## MgYPt6 (P4/mmm), neutral Y-on-Pt antisite (next to 4 Mg and 8 Pt), 32-atom cell
r2SCAN results
density of states within about 0.4 eV of the Fermi level: 0.589 states/eV per atom

## BaAgPdZn2 (F222)
HSE06 results
density of states within about 0.4 eV of the Fermi level: 0.383 states/eV per atom

## Au1 In3 Sr2 (Cm), indium-site thallium (site 3 of 3), site fraction 1/12
optB88-vdW results
density of states within about 0.4 eV of the Fermi level: 0.468 states/eV per atom

## Al1 Co3 Ga2 (I4/mmm)
r2SCAN results
density of states within about 0.4 eV of the Fermi level: 0.547 states/eV per atom